Ag2CdSiPo4 (I-4) was studied in r²SCAN+rVV10, where its magnetic moment per formula unit equals 0.00 μB.
Rb2BeSiTe2Se2 (C2/c) was studied in PBEsol, where its magnetic moment per formula unit equals 0.00 μB.
Within r2SCAN, RhCo2Ir2Al5 (P4/mmm) (remark: another spin order may be lower) is found to have a magnetic moment per formula unit of 0.72 μB.
Within HSE06+D3, MoTe2 (P63/mmc) is found to have a magnetic moment per formula unit of 0.00 μB.
Within r2SCAN, Sr2AuCoSi2 (P-4m2) (remark: not the ground state) is found to have a magnetic moment per formula unit of 1.40 μB.
Ga12PoS11 (P1) was studied in HSE06+D3, where its magnetic moment per formula unit equals 0.00 μB.
Ba12PtAu6 (R-3) was studied in r2SCAN, where its magnetic moment per formula unit equals 0.00 μB.
NaN (Pnma) was studied in r2SCAN, where its magnetic moment per formula unit equals 0.00 μB.
Within PBEsol, LuFe2B2C (I4/mmm) (remark: another spin order may be lower) is found to have a magnetic moment per formula unit of 3.08 μB.
Y6Fe2Pd (Immm) was studied in r2SCAN, where its magnetic moment per formula unit equals 0.00 μB.
Within r2SCAN, Y2PaMoO8 (Cmmm) is found to have a magnetic moment per formula unit of 0.00 μB.
Within r2SCAN, NiCu4Ge (P-3m1) is found to have a magnetic moment per formula unit of 0.00 μB.
Within r2SCAN, LaCu4Ga2 (I4/mmm) is found to have a magnetic moment per formula unit of 0.00 μB.
MgZn2S3 (Cmc21) was studied in HSE06, where its magnetic moment per formula unit equals 0.00 μB.
MgTeO4 (I41md) was studied in r2SCAN, where its magnetic moment per formula unit equals 0.00 μB.
Within r2SCAN, ReRh2Ir (Cmcm) is found to have a magnetic moment per formula unit of 0.00 μB.